With r²SCAN, we obtain for a Sb_Te center in chalcopyrite copper indium telluride (substitution level 1/16) a mean dopant-site bond length (CN = 4) of 2.651 Å and a ΔV_atom/V_atom of -0.298 %.